Calculated properties

We ran TPSS on Na2Mg2PSb (P4mm) and found that its volume of the conventional unit cell (6 atoms) is 148.2 Å³ and its volume per atom is 24.71 Å³. We ran DFT-r2SCAN on TbTe (P4/nmm) and found that its volume of the conventional unit cell is 117.0 Å³ and its number of formula units Z is 2. We ran DFT-r2SCAN on HgMg3Te2Se2 (Amm2) and found that its volume of the conventional unit cell is 487.4 Å³ and its number of atoms in the cell is 16. We ran rVV10 on AlIn3O4Cl4 (Fmm2) and found that its volume of the conventional unit cell is 901.9 Å³ and its number of formula units Z is 4. We ran rev-vdW-DF2 on PdBr4 (I41md) and found that its volume of the conventional unit cell is 542.3 Å³ and its number of formula units Z is 4. We ran DFT (LDA) on Bi2PbSnO6 (R-3) and found that its volume of the conventional unit cell (hexagonal axes, 30 atoms) is 469.3 Å³. When InAl3AsPSb2 (Cm) is calculated with PBE+D3, the volume of the conventional unit cell is 431.2 Å³, the number of formula units Z is 2 and the volume per atom is 26.95 Å³. When Sr2TeH2 (I4/mmm) is calculated with DFT-PBEsol, the volume of the conventional unit cell (Z = 2) is 217.4 Å³. When Pr2Mn3CoGe4 (P-4m2) is calculated with DFT-r2SCAN, the volume of the conventional unit cell is 185.8 Å³ and the number of formula units Z is 1. We ran DFT-r2SCAN on LaBiSb4 (P21/m) and found that its volume of the conventional unit cell (Z = 2) is 392.5 Å³. When CoPt2Al4 (C2/m) is calculated with DFT-PBEsol, the volume of the conventional unit cell is 203.1 Å³ and the number of atoms in the cell is 14. When ZrTi2Nb (Pmmn) is calculated with DFT-PBE, the volume of the conventional unit cell is 151.6 Å³ and the number of atoms in the cell is 8. We ran optB88-vdW on K2HfCl4Br2 (I4/m) and found that its volume of the conventional unit cell is 516.1 Å³, its number of formula units Z is 2 and its volume per atom is 28.67 Å³. We ran r2SCAN+rVV10 on Tl3Sm2ErSe6 (C2/m) and found that its volume of the conventional unit cell (24 atoms) is 696.2 Å³. When K2CdSiS4 (Pmmn) is calculated with DFT-HSE06, the volume of the conventional unit cell is 489.6 Å³ and the number of formula units Z is 2. We ran DFT-r2SCAN on Li2ZnSnS4 (Pc) and found that its volume of the conventional unit cell is 342.9 Å³ and its number of atoms in the cell is 16. We ran DFT-PBEsol on Ba3Al2Ge2 (Immm) and found that its volume of the conventional unit cell (14 atoms) is 434.3 Å³ and its volume per atom is 31.02 Å³. When Eu2Pd2Al (Fdd2) is calculated with DFT-PBEsol, the volume of the conventional unit cell is 876.2 Å³ and the number of formula units Z is 8. When C6H4ClN3 (P-1) is calculated with rVV10, the volume of the conventional unit cell is 291.3 Å³, the number of formula units Z is 2 and the volume per atom is 10.40 Å³. When Mn4Cu2AlGe (I4mm) is calculated with DFT-r2SCAN, the volume of the conventional unit cell is 214.7 Å³ and the number of atoms in the cell is 16. When CeFe2Si2 (I4/mmm) is calculated with DFT-r2SCAN, the volume of the conventional unit cell (Z = 2) is 164.4 Å³. When Be2SnSiAs4 (I-4) is calculated with HISS, the volume of the conventional unit cell is 323.6 Å³ and the number of formula units Z is 2. We ran SevenNet-l3i5 (machine-learned potential) on YAg2Al (Fm-3m) and found that its volume of the conventional unit cell (16 atoms) is 321.5 Å³ and its volume per atom is 20.09 Å³. We ran PET-OMat-S (machine-learned potential) on Zr2Pt2GaAl (P-6m2) and found that its volume of the conventional unit cell is 104.2 Å³ and its number of formula units Z is 1.